Computed values

With DFT (r2SCAN), we obtain for Ra2Os7O18 in P-1 a mean Bader charge on radium atoms of 1.72 e, a mean Bader charge on osmium atoms of 2.13 e and a mean Bader charge on oxygen atoms of -1.02 e.

With DFT (r2SCAN), we obtain for La2Mg6Ag3 in P-62m a mean Bader charge on lanthanum atoms of 1.41 e and a mean Bader charge on silver atoms of -2.56 e.

Calculations on BaLuCuTe2Se in Cmcm with r2SCAN+rVV10 yield a mean Bader charge on barium atoms of 1.41 e, a mean Bader charge on lutetium atoms of 1.84 e, a mean Bader charge on copper atoms of 0.25 e, a mean Bader charge on tellurium atoms of -1.15 e and a mean Bader charge on selenium atoms of -1.20 e.

With DFT (r2SCAN), we obtain for ZnHfTeO6 in P-31c a mean Bader charge on zinc atoms of 1.46 e, a mean Bader charge on hafnium atoms of 2.72 e, a mean Bader charge on tellurium atoms of 3.41 e and a mean Bader charge on oxygen atoms of -1.27 e.

Calculations on K2U3O8(IO3)4 in P-1 with DFT (r2SCAN) yield a mean Bader charge on potassium atoms of 0.90 e, a mean Bader charge on uranium atoms of 3.06 e, a mean Bader charge on iodine atoms of 2.73 e and a mean Bader charge on oxygen atoms of -1.09 e.

With r2SCAN+rVV10, we obtain for Na6MnTe4 in P63mc a mean Bader charge on sodium atoms of 0.84 e, a mean Bader charge on manganese atoms of 0.88 e and a mean Bader charge on tellurium atoms of -1.48 e.

Calculations on MgPdInSn in P3m1 with DFT (r2SCAN) yield a mean Bader charge on magnesium atoms of 1.53 e, a mean Bader charge on palladium atoms of -1.40 e, a mean Bader charge on indium atoms of -0.03 e and a mean Bader charge on tin atoms of -0.10 e.

With DFT (r2SCAN), we obtain for Rb2Tl4O7 in P-31m a mean Bader charge on rubidium atoms of 0.86 e, a mean Bader charge on thallium atoms of 1.52 e and a mean Bader charge on oxygen atoms of -1.11 e.